Computed values

| Crystal | Space group | Case | Theory | Remark | Result |
|---|---|---|---|---|---|
| orthorhombic MgZrIr | Pnma, orthorhombic | - | r2SCAN | - | absorption cross section per unit volume of a small sphere in water from 400 to 700 nm 14 μm²/μm³; absorption cross section per unit volume of a small sphere in water from 700 to 1350 nm 6.1 μm²/μm³ |
| tetragonal HgF (mercurous fluoride) | I4/mmm, tetragonal | - | r2SCAN+D3(BJ) | without LO-TO splitting | top zone-centre optical mode 344 cm^-1 |
| trigonal NiIrCl6 | P-31c, trigonal | - | r2SCAN+U+rVV10 | - | theoretical energy band gap 0.0 eV |
| monoclinic Ba2MnP2O8 | C2/m, monoclinic | -0.8% (001) biaxial strain | HSE06 | - | magnetization M 0.4 μB per atom |
| Na5Fe2(CO3)2(PO4)2 | Pm | - | r2SCAN+U | - | nearest-neighbour C–O distance 1.24 angstrom; nearest-neighbour P–O distance 1.52 angstrom; nearest-neighbour Fe–O distance 1.97 angstrom; nearest-neighbour Na–O distance 2.23 angstrom |
| monoclinic BaSrAs4 | Pm, monoclinic | - | r2SCAN+rVV10 | without LO-TO splitting | top zone-centre optical mode 247 cm^-1 |
| CsLiHgSe2 | I-4m2 | - | r2SCAN+rVV10 | - | average electron effective mass 0.20 m0 |
| hexagonal CdSe (cadmium selenide) | P6_3mc, hexagonal | point defect Br(Se), Wyck. 2b, frac. coords. 1/3 2/3 0.44 | HSE06 | - | charge-state transition level (+/0) referenced to the VBM 1.54 eV; charge-state transition level (+/0) under the CBM 0.02 eV |
| orthorhombic La2ZrO5 | Pnma, orthorhombic | - | r2SCAN | - | zz component of the Zr electric-field-gradient tensor in its principal axis system 6.50 ×10²¹ V/m²; ηQ(Zr) 0.56; absolute value of the nuclear quadrupole coupling constant of zirconium 27.7 MHz; maximum zirconium nuclear quadrupole resonance (NQR) frequency 7.87 MHz |
| (210) cubic Ga3AlSb4 surface | P-43m, cubic | a half-occupied layer of Sb termination above GaAl, from the bulk band edges | r2SCAN+rVV10 | - | E_vac − E_VBM 4.6 eV |
| tetragonal La2Ag2O2TeS | P4mm, tetragonal | - | r2SCAN | - | shear modulus 35.1 GPa; Young's modulus of elasticity 90.8 GPa; Poisson's ratio (μ) 0.29; D_calc 6.91 g/cm³; bulk modulus 71.3 GPa; AU 0.36 |
| trigonal Cu2AgSn2 | P-3m1, trigonal | - | r2SCAN+D3(BJ) | - | formation energy from the elements 0.1 eV per atom |
| SrZrPdTe3 | P21/m | Fe substituting for Pd, 1 in 4 | GAM | doubtful: the moment doesn't fit the electron count, so bands are partly filled on this k-mesh | net spin magnetisation per cell 2.222 Bohr magnetons; maximum local spin moment 2.932 Bohr magnetons |
| tetragonal NbAgIn2 | P4/mmm, tetragonal | - | r2SCAN | - | per-atom electron population of the occupied Nb(4d) states 4.6; normalized first moment of the occupied Nb 4d projected density of states about EF -1.99 eV; per-atom electron population of the occupied Ag(4d) states 9.7; normalized first moment of the occupied Ag 4d projected density of states about EF -5.47 eV; per-atom electron population of the occupied In(5s) states 1.0; normalized first moment of the occupied In 5s projected density of states about EF -6.54 eV |
| triclinic C12H10Cl3N2Sb | P-1, triclinic | - | r2SCAN+rVV10 | - | theoretical minimum direct band gap 2.02 eV; theoretical Eg^SOC 1.94 eV |
| tetragonal GaTaVO6 | P4_2nm, tetragonal | - | r2SCAN+U | - | Curie-Weiss temperature θCW -10 K |